- ScUO4 [P4/mmm]: r2SCAN (remark: the magnetic order is undecided) net magnetic moment 1.00 μB per formula unit
- Na3CrF6 [P-31c]: PBE0 net magnetic moment 3.0 μB per formula unit